ZnCr2VO6 (P1) was studied in r2SCAN+U, where its saturation magnetic polarisation J_s equals 0.82 T.
Within r2SCAN+U shifted to the HSE06 gap, NaCaFe2Si4O12 (P1) is found to have a calculated onset energy in excess of the band gap E_g of 0.00 eV, an α_direct at λ = 589 nm of 0.00 per μm and an ideal PCE at 0.5 μm absorber thickness (direct transitions only) of 10.7 %.
Within r2SCAN with HSE06 band edges, vanadium on the Cu site in Cu₃PS₄ (#31) (2a (0, 0.15, 0), allowed μ_i giving the lowest defect ΔH_f) is found to have an E_form at the VBM (q = +2) of 0.97 eV, an E_form at the VBM (q = +1) of 1.37 eV, an E_form at the VBM (q = 0) of 2.82 eV, an E_form at the VBM (q = -1) of 4.33 eV, an E_form at the VBM (q = -2) of 6.51 eV and an E_form at the VBM (q = -3) of 8.87 eV.
Within r2SCAN with spin–orbit coupling, Al₅P₃Se₃ (#25) is found to have an intrinsic a-axis thermopower at 600 K of 107 uV/K, a Seebeck coefficient along b at zero doping and T = 600 K of -1161 uV/K, a Seebeck coefficient along b at zero doping and T = 900 K of -827 uV/K, an intrinsic c-axis thermopower at 600 K of -947 uV/K and an intrinsic c-axis thermopower at 900 K of -727 uV/K.
Within HSE06, K₂Ga₃ (#139) is found to have a calculated band-gap energy of 0.72 eV.
The N_Se defect in MgCdSe₂ (#160) (3a site at (0, 0, 0.37)) was studied in r2SCAN+rVV10 with HSE06 band edges (remark: further charges may be stable), where its no. of unpaired electrons for defect charge 0 equals 1 and its no. of unpaired electrons for defect charge -1 equals 0.00.
Within r²SCAN, a neutral N vacancy in Sc3AlN (Pm-3m) (N-rich) is found to have a formation energy of 5.35 eV.
Within r2SCAN+rVV10, K₃As(0001) (P6₃/mmc) on an InGaP₂(100) (P4̄m2) [zincblende (110)] substrate is found to have a work of separation (WoS) of 0.64 J/m^2, a d_min (film–substrate) of 2.67 Å and a potential step due to the interface dipole of -2.23 eV.